{"compound": "CuIr2Rh3", "space_group": "P4/mmm", "method": "DFT (r2SCAN)", "cell volume per atom [Å³/atom]": 13.6}
{"compound": "ordered Mg0.25Cd0.5Hg0.25Te", "space_group": "Pm", "method": "hybrid DFT (HSE06)", "cell volume per atom [Å³/atom]": 34.9}